r2SCAN run on SrAg3In2 (P63/mmc) finished: width of the hyperbolic frequency range = 0.05 eV, average interband ε₂ between 800 and 2500 nm = 30